According to r2SCAN, the palladium zirconium fluoride PdZrF₆ [P3̄1c] has a bulk modulus of 33 GPa. At the PBEsol level, the scandium zirconium nitride Sc₂ZrN₃ [Immm] shows a magnetic moment of 0.0 μB/atom. According to r2SCAN, SrPd(SO₄)₂ [R3̄] has a distance to the next valence band of its spin of 0.09 eV. At the r2SCAN level, Ac2UO6 [Immm] shows an electrons per atom (filled shells, U 5f) of 2.4, a band centre from the valence band top (filled shells, U 5f) of -1.66 eV, an electrons per atom (filled shells, O 2p) of 4.6 and a band centre from the valence band top (filled shells, O 2p) of -1.87 eV. According to r2SCAN+rVV10, C₁₂H₁₄N₄O₂ [P2₁/c] has an electrons per atom (filled shells, N 2p) of 3.4 and a band centre from the valence band top (filled shells, N 2p) of -4.70 eV. At the Ziman's formula (on r2SCAN's electron-phonon coupling, with PBEsol's spin-orbit correction) level, HfZrC2 [R-3m] (spin-orbit: if heavy) shows a rise of the phonon-limited resistivity with temperature at 300 K in r2SCAN, with any correction for spin-orbit coupling of 0.508 % per K. At the r2SCAN+U level, the nickel iron niobium oxide Ni₂FeNbO₆ [R3] shows an electron density of states mass of 33 m_e, an effective density of conduction states at 300 K of 4.7e+21 per cm³, a distance to the next conduction band of its spin of 0.00 eV, a hole mass of 6.2 m_e, a hole density of states mass of 11 m_e and an effective density of valence states at 300 K of 9.7e+20 per cm³. According to r2SCAN, the gadolinium tin hydride Gd₂SnH₂ [I4/mmm] has a states at Fermi level with spin-orbit coupling of 0.08 per eV per atom. According to r2SCAN, intermetallic PaCoAu [Cmcm] has an electrons per atom (filled shells, Au 5d) of 9.6 and a band centre from the Fermi level (filled shells, Au 5d) of -4.70 eV. At the diffusion Monte Carlo on cohesion (with LDA's fixed nodes) level, Cs₂BaTe₂O₈ [Cm] shows a cohesive energy by diffusion Monte Carlo of 3.85 eV per atom. At the r2SCAN level, the 121Sb Mössbauer spectrum of platinum bismuth antimonide Pt₃Bi₂Sb₂ [P2₁/c] shows an isomer shift against InSb (Sb) of -0.51 mm/s, a quadrupole coupling (Sb) of -4.76 mm/s, a field gradient Vzz (Sb) of 10.8 ×10²¹ V/m² and a field gradient's asymmetry (Sb) of 0.43. At the r2SCAN level, La5Cu4Zn [P4/mmm] shows an absorption of a small sphere in water (400 to 700 nm) of 22 μm²/μm³ and an absorption of a small sphere in water (700 to 1350 nm) of 7.1 μm²/μm³. According to PET-MAD-S 1.6 (machine-learned potential), intermetallic TaNb₃Pt [Cmmm] has a volume of 17 Å³/atom. At the r2SCAN with HSE06 band edges level, a native nitrogen interstitial in ordered Ga₀.₇₅Al₀.₂₅N [Pm] (remark: further charges may be stable) shows a zero phonon line (hole capture at charge 0) of 2.05 eV, a relaxation energy (hole capture at charge 0) of 1.38 eV, a mean phonon energy (hole capture at charge 0) of 71 meV, a lower bound on the Huang Rhys factor (hole capture at charge 0) of 19.5 and a classical barrier to nonradiative capture (hole capture at charge 0) of 0.08 eV. According to r2SCAN, intermetallic Mn₃Fe₅ [Pmm2] has a states at the Fermi level of 0.76 per eV per atom. At the r2SCAN level, Mg6Ga5Al [Immm] shows a permittivity at 633 nm (ε1) of -14 and a permittivity at 633 nm (ε2) of 21. At the PBEsol level, the cesium strontium magnesium sulfide Cs₂SrMg₂S₄ [C2/m] shows a lowest optical phonon at the zone centre (negative if imaginary) of 39.07 cm⁻¹. At the r2SCAN level, intermetallic Mg₃Al₅ [P6₃/mmc] shows a states at the Fermi level per eV per atom of its element (Al 3p) of 0.27. At the r2SCAN level, lithium thioantimonite [Pna2₁] shows an isochoric specific heat at 298 K of 0.649 J/(g K). According to r2SCAN, the scandium palladium gallium silicide Sc₂Pd₄GaSi [Amm2] has a field gradient Vzz (Ga) of -3.75 ×10²¹ V/m², a field gradient's asymmetry (Ga) of 0.74, a quadrupole coupling size (Ga) of 15.5 MHz, a highest NQR line (Ga) of 8.43 MHz, a field gradient Vzz (Si) of 1.61 ×10²¹ V/m² and a field gradient's asymmetry (Si) of 0.48. At the r2SCAN+U level, the sodium tungsten fluoride NaWF₆ [C2/m] shows a field gradient Vzz (Na) of 0.124 ×10²¹ V/m², a field gradient's asymmetry (Na) of 0.61, a quadrupole coupling size (Na) of 0.313 MHz, a highest NQR line (Na) of 0.166 MHz, a field gradient Vzz (W) of -30.1 ×10²¹ V/m² and a field gradient's asymmetry (W) of 0.30. At the r2SCAN level, intermetallic LiZrPt [Cmcm] shows a reflectance (450 nm) of 41 %, a reflectance (550 nm) of 46 %, a reflectance (633 nm) of 50 % and a reflectance (650 nm) of 52 %. At the AM05 level, Au2CuSb [P4/mmm] shows a theoretical band gap of 0.0 eV. At the TM level, TiNiAl2 [P4/mmm] shows a formation energy of -0.6 eV/atom.